When PbTe (lead telluride) (P6_3/mmc, no. 194) (+2.4% biaxial strain in the (11-20) plane, other dimensions held) is calculated with GFN1-xTB (tight binding), the strain energy is 22.23 meV atom⁻¹ and the average of the two in-plane principal stresses (tension taken as positive) is 4.747 GPa.
When Nb5Te (Cmmm, no. 65) is calculated with r²SCAN (remark: elastically unstable), the elastic tensor component C44 is 75.7 GPa, the elastic tensor component C55 is 62.8 GPa and the elastic tensor component C66 is -6.4 GPa.
When AuAgO2 (I4_122, no. 98) is calculated with r²SCAN, the N(EF) with SOC is 0.15 per eV per atom.
When Zn2LiRb3F9 (P-3m1, no. 164) is calculated with r²SCAN, the worst-axis ρ0λ is 234 ×10⁻¹⁶ Ω m² and the transport spin polarization Pt is -100 %.